crystal; space group; theory; result
VLi3Se4; Imm2; MACE-MPA-0 (machine-learned potential); "cell volume 840.3 Å³; number of formula units Z 4"
ZnMg3O4; Pm-3m; PBE+D3(BJ); "cell volume 77.16 Å³; number of atoms in the cell 8"
Zn2Li; Cmcm; r2SCAN; "unit cell volume 164.8 Å³; number of atoms in the cell 12; volume per atom 13.73 Å³"
AlAuNiNb; P4mm; r2SCAN; "cell volume 59.00 Å³; number of formula units Z 1; volume per atom 14.75 Å³"
LiAgBiAsO6; R3; r2SCAN; "conventional cell volume (hexagonal axes) 383.2 Å³; number of formula units Z 3; volume per atom 12.77 Å³"
MoNbKO6; Cm; r2SCAN; unit cell volume (18 atoms) 278.6 Å³
Zn2MgSe3; P63mc; PET-MAD-S 1.6 (machine-learned potential); "unit cell volume 287.2 Å³; number of atoms in the cell 12"
Au4CsRbP2; F222; PET-OMAD-S (machine-learned potential); "unit cell volume 999.4 Å³; number of atoms in the cell 32"
ZnGa2SiN4; Pmn21; r2SCAN; "volume of the unit cell 173.0 Å³; number of formula units Z 2"
Zn2Ca; Imma; r2SCAN; "unit cell volume (12 atoms) 247.3 Å³; volume per atom 20.61 Å³"
InCaSe2; Fd-3m; r2SCAN+rVV10; unit-cell volume (64 atoms) 1654 Å³
Fe6Cr6B; Fd-3m; PBE; "unit-cell volume 1139 Å³; number of formula units Z 8; volume per atom 10.95 Å³"
BaPo2; P42/mnm; r2SCAN; volume of the conventional unit cell (6 atoms) 312.1 Å³
MnIn17Ga18As35Se; Pm; r2SCAN+rVV10; conventional cell volume (72 atoms) 1810 Å³
Rb2AgBr3Cl; Amm2; MACE-MPA-0 (machine-learned potential); cell volume (Z = 2) 561.0 Å³
beta-antimony tetroxide; -; SevenNet-0 (machine-learned potential); "conventional cell volume 327.6 Å³; number of atoms in the cell 24; volume per atom 13.65 Å³"